First-principles data

- pyrite-type zinc peroxide, mobile holes (h⁺): r2SCAN + SOC maximum PF/τ at 300 K 17 ×10¹⁰ W/(m K² s), maximum PF/τ at 600 K 51 ×10¹⁰ W/(m K² s), maximum PF/τ at 900 K 88 ×10¹⁰ W/(m K² s)
- Pt5PbSi (P4/mmm), holes: HSE06 + SOC maximum PF/τ at 300 K 0.17 ×10¹⁰ W/(m K² s), maximum PF/τ at 600 K 0.46 ×10¹⁰ W/(m K² s), maximum PF/τ at 900 K 1.2 ×10¹⁰ W/(m K² s)
- cubic double perovskite lead magnesium tungstate, mobile holes (h⁺): HSE06 + SOC maximum PF/τ at 300 K 10 ×10¹⁰ W/(m K² s), maximum PF/τ at 600 K 27 ×10¹⁰ W/(m K² s), maximum PF/τ at 900 K 47 ×10¹⁰ W/(m K² s)
- As₂Se₂S (R3̄m, No. 166), electron carriers: HSE06 + SOC maximum PF/τ at 300 K with a Seebeck coefficient of at least 100 μV/K in magnitude 5.5 ×10¹⁰ W/(m K² s), maximum PF/τ at 600 K with a Seebeck coefficient of at least 100 μV/K in magnitude 22 ×10¹⁰ W/(m K² s)
- SrAg₂O₂ (I4₁/amd, No. 141), mobile holes (h⁺): HSE06 + SOC maximum PF/τ at 300 K 9.3 ×10¹⁰ W/(m K² s), maximum PF/τ at 600 K 18 ×10¹⁰ W/(m K² s), maximum PF/τ at 900 K 21 ×10¹⁰ W/(m K² s)
- K₂TiS₃ (C2/c, No. 15), mobile holes (h⁺): HSE06 + SOC maximum PF/τ at 300 K 15 ×10¹⁰ W/(m K² s), maximum PF/τ at 600 K 31 ×10¹⁰ W/(m K² s), maximum PF/τ at 900 K 44 ×10¹⁰ W/(m K² s)
- CoGeS (P2₁/c, No. 14), electron carriers: r2SCAN + SOC (remark: The undoped crystal's own electrons and holes change the coefficient by 10 μV/K or more up to 10¹⁹ per cm³ at 300 K, up to 10²⁰ at 600 K and up to 10²¹ at 900 K, and the second set's often at heavier doping and lower temperature too. Those values, of which some even have their sign reversed, hang on the gap, and on giving electrons and holes the same relaxation time. r2SCAN usually makes a gap too narrow. HSE06 gives these bands a gap of 0.39 eV) maximum PF/τ at 300 K 20 ×10¹⁰ W/(m K² s), maximum PF/τ at 600 K 45 ×10¹⁰ W/(m K² s), maximum PF/τ at 900 K 49 ×10¹⁰ W/(m K² s)
- Sr3GaP3 (Cmce), holes: r2SCAN + SOC (remark: The undoped crystal's own electrons and holes change the coefficient by 10 μV/K or more up to 10¹⁸ per cm³ at 900 K, and the second set's often at heavier doping and lower temperature too. Those values hang on the gap, and on giving electrons and holes the same relaxation time. r2SCAN usually makes a gap too narrow. HSE06 gives these bands a gap of 1.37 eV) maximum PF/τ at 300 K with a Seebeck coefficient of at least 100 μV/K in magnitude 7.2 ×10¹⁰ W/(m K² s)